Simulation summary

Compound; Symmetry; Case; Theory; Cell volume per atom [Å3/atom]
gallium antimonide; -; -; PBE; 30.0
Ti₂AlC MAX phase; P6₃/mmc; -0.75% biaxial strain in the (0001) plane; SevenNet-l3i5 (machine-learned potential); 13.8
Li₃Co₂O₅; P1̄; -; r2SCAN+U; 8.0
B₃AsO₆; P31m; -; r2SCAN+rVV10; 10.2